monoclinic intermetallic YScAu2Ga2 (C2/m, monoclinic)
functional: BLYP
density of states within about 0.4 eV of the Fermi level: 0.520 states/eV per atom

L12 VCo3
functional: WC
density of states within about 0.4 eV of the Fermi level: 0.992 states/eV per atom

orthorhombic ordered Sr0.5Ca0.5Bi3 (Amm2, orthorhombic)
functional: rMS-RPBEl
density of states within about 0.4 eV of the Fermi level: 0.484 states/eV per atom

triclinic iron bismuth oxide Fe2Bi5O12 (P-1, triclinic)
functional: DFT-r2SCAN
remark: not the ground state
density of states within about 0.4 eV of the Fermi level: 0.226 states/eV per atom
spin polarisation near the Fermi level: -21.77 %
largest spin moment on one atom: 2.010 μB

LaCoNiAs2 (Cmme), Ga substituting for As (4-fold site), 1 in 12
functional: DFT-r2SCAN
density of states within about 0.4 eV of the Fermi level: 0.649 states/eV per atom

orthorhombic strontium calcium zinc nitride SrCa2ZnN (Pmmm, orthorhombic), K on the Sr site, sublattice concentration 1/6
functional: DFT-HSE06
density of states within about 0.4 eV of the Fermi level: 0.533 states/eV per atom

Ti2V2GeSi (P4mm), Nb substituting for V, 1 in 8
functional: SG4
density of states within about 0.4 eV of the Fermi level: 0.600 states/eV per atom

orthorhombic intermetallic CoNiPt2 (Pmmm, orthorhombic), superlattice, 4/4 stacking
functional: DFT-PBEsol
density of states within about 0.4 eV of the Fermi level: 1.330 states/eV per atom
spin polarisation near the Fermi level: -41.62 %
largest spin moment on one atom: 1.841 μB

CoTeS2 (R-3m), P substituting for S, 7.14% P
functional: r²SCAN+rVV10
remark: doubtful: the cells may differ in a second way, such as a distortion that only some of them made, so their differences needn't come from the stated change
density of states within about 0.4 eV of the Fermi level: 0.303 states/eV per atom

L21 MnCo2Ge
functional: DFT-HSE06
density of states within about 0.4 eV of the Fermi level: 0.485 states/eV per atom
spin polarisation near the Fermi level: -32.78 %
largest spin moment on one atom: 3.666 μB
measured: ordered moment 3.61 μB (for Mn, spin moment, neutron scattering)

hexagonal tantalum vanadium nitride Ta4VN5 (P-6m2, hexagonal), neutral interstitial O atom, supercell of 40 atoms
functional: r²SCAN+D3(BJ)
density of states within about 0.4 eV of the Fermi level: 0.101 states/eV per atom

tetragonal intermetallic Ta8Al (I4/mmm, tetragonal), neutral Ta monovacancy (next to 1 Al and 13 Ta), supercell of 27 atoms
functional: DFT-PBEsol
density of states within about 0.4 eV of the Fermi level: 0.980 states/eV per atom

monoclinic intermetallic Rh5Pt7 (C2/m, monoclinic)
functional: r²SCAN+SOC
density of states within about 0.4 eV of the Fermi level: 1.479 states/eV per atom

tetragonal intermetallic MgCdTaPd9 (I4/mmm, tetragonal)
functional: DFT-r2SCAN
density of states within about 0.4 eV of the Fermi level: 0.646 states/eV per atom
energy of mixing from Mg2TaPd9 and Cd2TaPd9 in the P4/mmm structure: 2.638 meV/atom

C15 NbCo2 (Fd-3m), V substituting for Co, 1 in 16
functional: rSCAN
remark: doubtful: the average over energy may be far from the value at the Fermi level itself, and can even change the other way
density of states within about 0.4 eV of the Fermi level: 1.367 states/eV per atom

trigonal Nb5MoC3N3 (P3m1, trigonal)
functional: DFT-HSE06
density of states within about 0.4 eV of the Fermi level: 0.296 states/eV per atom